crystal	space group	method	remark	total spin moment per formula unit [μB]
NbIO6	R-3	hybrid DFT (HSE06)	-	0.00
orthorhombic Al1 Ge3 Li1	Pnma	HSE06+D3	-	0.00
rhombohedral Ag1 Mn1	R-3m	DFT-PBE	not the ground state	3.89
V3Co2Al	Fd-3m	DFT-PBE	another spin order may be lower	1.30
monoclinic Cr1 O3	C2/m	r2SCAN+rVV10	-	0.00
Rb2MnCl4Br2	I4/mmm	DFT (r2SCAN)	another spin order may be lower	3.00
C6H16CoN10O8	P-1	HSE06+D3	-	3.00
orthorhombic Ni1 Os2 Ta1	Pnma	DFT (r2SCAN)	-	0.00
rhombohedral Ba1 Co1 Cu2	R-3m	DFT-PBEsol	another spin order may be lower	0.94
hexagonal Ba2 Ge3 Ni1	P6/mmm	DFT (r2SCAN)	-	0.00
monoclinic Li2(HF)2(HF2)2·H2O	C2	r2SCAN+rVV10	-	0.00
triclinic Ir1 O5 Y2	P-1	DFT (r2SCAN)	the magnetic order is undecided	1.00